Within optB88-vdW, AgHSe (Cc) is found to have a CBM effective mass of 0.23 m₀. cubic europium difluoride was studied in HSE, where its calculated lowest direct bandgap equals 2.50 eV. Within r²SCAN, the (110) facet of Ni2GaAs (P2_1/c) (spin polarization neglected) is found to have a specific surface energy of 1.24 J/m2. Within r²SCAN with HSE06's shift, Ta0.52Si0.28Hf0.2O2.26 glass (remark: a learned potential made the glass) is found to have a calculated Tauc gap of 5.07 eV and a refractive index (633 nm) of 1.918. Within r²SCAN, HfFeRh4Zn2 (P4/mmm) is found to have a magnitude of the Fe spin magnetic moment with spin-orbit coupling of 3.43 μB, a magnitude of the Rh spin magnetic moment with spin-orbit coupling of 0.35 μB and a total ms (with SOC) of 4.39 μB per formula unit. Within r²SCAN+U, CaAg3Ni4O12 (Im-3) is found to have a m(Ni) of 1.07 μB and a m(O) of -0.11 μB. Ti3Ag2Al (P4/mmm) was studied in r²SCAN, where its stiffness matrix element C33 equals 173.7 GPa, its stiffness matrix element C44 equals 80.49 GPa, its Poisson's ratio (Voigt–Reuss–Hill average) equals 0.333, its longitudinal wave velocity of the polycrystalline aggregate equals 5.308 km/s, its polycrystalline transverse sound velocity equals 2.658 km/s and its θD^el equals 348.5 K. Within DFT-LDA, Hf2ZnC (P63/mmc) (remark: doubtful: it includes the strain energy of another functional's geometry) is found to have an E_f of -0.56 eV/atom. The (010) facet of Cd4HgSeTe4 (Cm) (4.5 Å slab) was studied in HSE, where its mean nearest-neighbor separation equals 2.692 Å, its geometric slab thickness excluding atomic radii equals 3.062 Å and its shortest interatomic contact equals 2.578 Å. Y on AlGaAs2(110) was studied in r²SCAN with HSE06 band edges (remark: this method failed a lab check: a barrier's change between two contacts on one III–V crystal; this method failed a lab check: a barrier's change between two nitrides or other such compounds on Si or Ge), where its p-SBH equals 1.23 eV. Within r²SCAN, the (10-10) facet of BaGaGe (P6_3/mmc) (top layer 0.5 Ba (out of 2 Ba), then Ga (out of GaGe), Ge (out of GaGe), 1.5 Ba (out of 2 Ba) and GaGe) is found to have a mean of the two principal surface stresses (tension positive) of 0.9 N/m. Within r²SCAN with spin–orbit coupling, FeNi (C2/m) is found to have a net spin magnetization of 1.86 T. Experiment gives FeNi (Fm-3m) a saturation magnetisation of 1.6 T (nominal composition, typical value). Within GGA-PBEsol, Cd6S5Te (R3) (+1% [1-100] uniaxial strain) is found to have a CBM effective mass of 0.10 m₀. Within HSE, C on N's site next to Mg on Si's site in beta-Si3N4 (P63/m) (remark: C_N–Mg_Si(+3) can rearrange into a lower defect; C_N–Mg_Si can rearrange into a lower defect) is found to have a total magnetic moment in charge state +3 of 0 μB. Within r²SCAN, CrPd12Zn3 (P4/mmm) is found to have a Fermi-level DOS projected onto Cr 3d orbitals (per eV per Cr atom) of 1.18, a Fermi-level DOS projected onto Pd 4d orbitals (per eV per Pd atom) of 1.09 and a Fermi-level DOS projected onto Zn 3d orbitals (per eV per Zn atom) of 0.013. Within r²SCAN, La6Au2In (Immm) is found to have a ρλ product along the least favorable axis of 33.2 ×10⁻¹⁶ Ω m².